First-principles data

an independent-particle absorption spectrum (r2SCAN, shifted to HSE06's gap) gives Y3Sc2Ga3O12 garnet an absorption onset (α = 1 μm⁻¹) of 5.53 eV, a long-wavelength birefringence in the independent-particle approximation of 0.000, a spread in the absorption edge across light polarizations of 0.00 eV, a n(0) (IPA) of 1.90, an IPA optical dielectric constant of 3.63 and an abs. coeff. (589 nm) of 0.00 per μm. Measurements on it find a refractive index of 1.92 (garnet, at 1064 nm).